Ir$_{3}$Si$_{2}$ (No. 164); r2SCAN; mean on site force constant (Ir): 277 N/m; mean on site force constant (Si): 213 N/m